With rev-vdW-DF2, we obtain for tetragonal ordered InZr0.5Ti0.5 (P4mm) a cell volume V (4 atoms) of 86.49 Å³.

Calculations on rhombohedral Al3 Cu4 (R3) with PET-MAD-S 1.6 (machine-learned potential) yield a cell volume V (hexagonal axes) of 270.5 Å³ and a number of formula units Z of 3.

With WC, we obtain for CuPt-type InGaAs2 a cell volume V (hexagonal axes) of 311.7 Å³ and a number of formula units Z of 3.

With GFN1-xTB (tight binding), we obtain for monoclinic B6 N5 Sb1 (Cm) a cell volume V of 275.7 Å³ and a number of atoms in the cell of 24.

With r2SCAN+SOC, we obtain for rhombohedral ordered In0.4Al0.6As0.2Sb0.8 (R3m) a cell volume V (hexagonal axes) of 908.7 Å³ and a number of atoms in the cell of 30.

Calculations on SnSi2Ge3 (I-4m2) with PET-OMAD-S (machine-learned potential) yield a cell volume V of 281.3 Å³, a number of formula units Z of 2 and a volume per atom of 23.44 Å³.

With r2SCAN, we obtain for monoclinic Ba1 Co1 O5 Ta1 (C2/c) a cell volume V of 460.3 Å³ and a number of formula units Z of 4.

Calculations on triclinic Ba3 Ca1 Ge1 N4 (P-1) with r2SCAN yield a cell volume V (Z = 2) of 349.0 Å³.

With r2SCAN+U, we obtain for rhombohedral F6 Mn1 Pb1 (R-3) a cell volume V (hexagonal axes) of 370.1 Å³, a number of formula units Z of 3 and a volume per atom of 15.42 Å³.

With PBEsol, we obtain for monoclinic Au2 S2 Se2 Sn1 Sr1 (C2) a cell volume V (16 atoms) of 416.5 Å³ and a volume per atom of 26.03 Å³.

Calculations on monoclinic Cd3 Hg2 S2 Se3 (Cm) with r2SCAN yield a cell volume V of 555.4 Å³ and a number of formula units Z of 2.

Calculations on tetragonal C8H16Cu4I4S4 (P4/n) with r2SCAN+rVV10 yield a cell volume V (72 atoms) of 1000 Å³ and a volume per atom of 13.89 Å³.